compound & space group & method & conduction-band effective mass [m_e] \\
\hline
NaSeO₂ & P2/c & r²SCAN+rVV10 & 1.00 \\